DFT results

* bismuth scandium gallium oxide (Bi2ScGaO6) (space group P2_1/c, #14): r²SCAN splitting of the top two valence bands 0.00 eV